Formula; Space group; Functional; Total DOS at the Fermi energy calculated with SOC [per eV per atom]; Spin-orbit-corrected cohesive energy E_coh [eV per atom]
VNiRhIr; No. 47; r2SCAN meta-GGA; 0.64; 5.59